Simulation summary

[hybrid DFT (HSE06)] Cu2Y2Cd (No. 127), constrained to the MgY2Cu2 lattice: computed band gap = 0.00 eV
[r2SCAN+U] Ni5Sr6O15 (No. 150) (remark: without scattering by spins): mean lattice thermal conductivity with one isotope of each element at 300 K by the Boltzmann equation in r2SCAN+U = 1.49 W/(m K)
[DFT (r2SCAN)] Sn3In2S7 (No. 11): elastic constant (C11) = 74.1 GPa, elastic constant (C12) = 21.6 GPa, elastic constant (C13) = 19.3 GPa, elastic constant (C22) = 106 GPa, elastic constant (C23) = 24.4 GPa, elastic constant (C33) = 52.0 GPa
[DD-RSH-CAM] Al2GaN3 (No. 8), N on the Ga site (NGa), on the 2a site, fractional coordinates 0, 0, 0: transition level above valence band (+2/+1) = 1.49 eV, transition level below conduction band (+2/+1) = 3.92 eV, transition level above valence band (+1/0) = 2.73 eV, transition level below conduction band (+1/0) = 2.69 eV, transition level above valence band (0/-1) = 3.33 eV, transition level below conduction band (0/-1) = 2.08 eV